First-principles data

At the r²SCAN+rVV10 level, monoclinic AgTeCl (No. 12) shows a nearest-neighbour bond length d(Ag–Cl) of 2.54 Å and a first-neighbor distance r(Te–Te) of 2.70 Å.

According to r²SCAN, orthorhombic Rh₆Zn₅Ga (No. 65) has a nearest-neighbour bond length d(Rh–Ga) of 2.57 Å and a nearest-neighbour bond length d(Rh–Zn) of 2.57 Å.

According to r²SCAN+rVV10, monoclinic Cs₃PaNp₂S₆ (No. 12) has a nearest-neighbour bond length d(Pa–S) of 2.77 Å, a nearest-neighbour bond length d(Np–S) of 2.84 Å and a nearest-neighbour bond length d(Cs–S) of 3.46 Å.

According to r²SCAN, tavorite LiMg(SO₄)F has a nearest-neighbour bond length d(S–O) of 1.47 Å, a nearest-neighbour bond length d(Li–F) of 1.84 Å and a nearest-neighbour bond length d(Mg–F) of 1.93 Å.